DFT results

- Pt2 Sn3 in P63/mmc: r2SCAN+rVV10 volume of the conventional unit cell (10 atoms) 213.2 Å³
- As1 Cl6 Cs2 Na1 in Fm-3m: HSE06 unit-cell volume (40 atoms) 1196 Å³, volume per atom 29.89 Å³